Simulation summary

Al2BiSb (P-4m2), temperature: 300, mass of: Bi, mass: 74.9 by Boltzmann equation in r2SCAN+rVV10, with Bi's mass set to 74.9 → average lattice thermal conductivity at 300 K (BTE, r2SCAN) with the atomic mass of one element changed 36.33 W/m-K, lattice thermal conductivity along the most conductive direction at 300 K (BTE, r2SCAN, atomic mass of one element changed) 37.80 W/m-K, lattice thermal conductivity along the least conductive direction at 300 K (BTE, r2SCAN, one element's atomic mass modified) 33.40 W/m-K, lattice thermal conductivity anisotropy κ_max/κ_min at 300 K with one element's mass changed (BTE, r2SCAN) 1.13, κ_lat (avg., isotopically pure, 300 K, r2SCAN-BTE, mass of one element modified) 36.84 W/m-K, average frequency-normalised phonon broadening at 300 K from Boltzmann transport in r2SCAN with a modified mass for one element 0.30 %
PbTa2O6 (C2/c), temperature: 300, mass of: Pb, mass: 118.7 by Boltzmann equation in r2SCAN, with Pb's mass set to 118.7 → average lattice thermal conductivity at 300 K (BTE, r2SCAN) with the atomic mass of one element changed 4.62 W/m-K, lattice thermal conductivity along the most conductive direction at 300 K (BTE, r2SCAN, atomic mass of one element changed) 5.83 W/m-K, lattice thermal conductivity along the least conductive direction at 300 K (BTE, r2SCAN, one element's atomic mass modified) 3.51 W/m-K, lattice thermal conductivity anisotropy κ_max/κ_min at 300 K with one element's mass changed (BTE, r2SCAN) 1.66, κ_lat (avg., isotopically pure, 300 K, r2SCAN-BTE, mass of one element modified) 4.63 W/m-K, average frequency-normalised phonon broadening at 300 K from Boltzmann transport in r2SCAN with a modified mass for one element 2.11 %
trigonal Al₂CS (#164), temperature: 300, mass of: C, mass: 72.6 by Boltzmann equation in r2SCAN+rVV10, with C's mass set to 72.6 → average lattice thermal conductivity at 300 K (BTE, r2SCAN) with the atomic mass of one element changed 47.34 W/m-K, lattice thermal conductivity along the most conductive direction at 300 K (BTE, r2SCAN, atomic mass of one element changed) 69.40 W/m-K, lattice thermal conductivity along the least conductive direction at 300 K (BTE, r2SCAN, one element's atomic mass modified) 3.23 W/m-K, lattice thermal conductivity anisotropy κ_max/κ_min at 300 K with one element's mass changed (BTE, r2SCAN) 21.51, κ_lat (avg., isotopically pure, 300 K, r2SCAN-BTE, mass of one element modified) 47.79 W/m-K, average frequency-normalised phonon broadening at 300 K from Boltzmann transport in r2SCAN with a modified mass for one element 0.53 %
beta-gallium oxide (#12), temperature: 300, mass of: O, mass: 4.0 by Boltzmann equation in r2SCAN, with O's mass set to 4 → average lattice thermal conductivity at 300 K (BTE, r2SCAN) with the atomic mass of one element changed 29.76 W/m-K, lattice thermal conductivity along the most conductive direction at 300 K (BTE, r2SCAN, atomic mass of one element changed) 38.21 W/m-K, lattice thermal conductivity along the least conductive direction at 300 K (BTE, r2SCAN, one element's atomic mass modified) 22.32 W/m-K, lattice thermal conductivity anisotropy κ_max/κ_min at 300 K with one element's mass changed (BTE, r2SCAN) 1.71, κ_lat (avg., isotopically pure, 300 K, r2SCAN-BTE, mass of one element modified) 30.60 W/m-K, average frequency-normalised phonon broadening at 300 K from Boltzmann transport in r2SCAN with a modified mass for one element 0.91 %